Rb2LiCdF6 in Fm-3m, no. 225 by MS0 => unit-cell volume (40 atoms) 601.8 Å³
Zr2Pd3Si in R-3m, no. 166 by GGA-PBEsol => unit-cell volume (hexagonal axes, Z = 3) 292.1 Å³, volume per atom 16.23 Å³
MgBe4S2Se3 in Imm2, no. 44 by r²SCAN => unit-cell volume (Z = 2) 351.8 Å³
CuIn2AsTe2 in I-4m2, no. 119 by r²SCAN+rVV10 => unit-cell volume (12 atoms) 352.1 Å³, volume per atom 29.34 Å³
Sr2BiNbO6 in P4/mmm by GGA-PBEsol => unit-cell volume 153.0 Å³, number of formula units Z 1, volume per atom 15.30 Å³
TiNbV4 in F-43m, no. 216 by HSE => unit-cell volume 350.6 Å³, number of atoms in the cell 24
SmLuO3 in Pnma, no. 62 by GGA-PBE => unit-cell volume 285.0 Å³, number of atoms in the cell 20
Cs2Al2As2O7 in P-3m1, no. 164 by HSE => unit-cell volume 249.1 Å³, number of atoms in the cell 13